r²SCAN-L run on monoclinic TiS₂ in C2/m, two-dimensional structure, N = 2 layers finished: surface ionization energy = 5.93 eV
r²SCAN run on LaLuB2O6 in P-1, (100) surface finished: surface ionization energy = 5.76 eV